crystal	symmetry	theory	result
Ti2PbC MAX phase	-	r2SCAN	unit cell volume (8 atoms) 124.6 Å³
Pd2Si	P-62m	PET-MAD (a learned potential that was trained on r²SCAN), at its own relaxed structure and not DFT's	unit cell volume 127.3 Å³; number of atoms in the cell 9
Ga2AlPAs2	I-4m2, no. 119	PBEsol	unit cell volume 262.4 Å³; number of formula units Z 2
TaNbW2Se6Te2	P3m1, no. 156	rVV10	unit cell volume 559.7 Å³; number of formula units Z 2